We ran PET-OMAD-S (machine-learned potential) on AlIn2NAs2 [I-4m2, #119] and found that its lowest optical phonon at the zone centre (negative if imaginary) is 62.80 cm⁻¹.